We ran PBEsol on Cd₅ZnS₅Te (Cm) and found that its formation energy is -0.50 eV atom⁻¹. We ran r²SCAN with HSE06 band edges on a nitrogen-on-gallium antisite defect in ordered Ga₀.₅Al₀.₅N (P3m1) (in the growth regime where the defect forms most readily) and found that its formation energy with the Fermi level at midgap is 8.78 eV.